formula  space group  functional  remark  result
Os4SmB4  P42/n  r²SCAN  -  density of states at the Fermi level with spin-orbit coupling 0.68 per eV per atom
W2O5 (tungsten pentoxide)  Pmma  r2SCAN+U  the magnetic order is undecided  magnetization M 0.3 μB per atom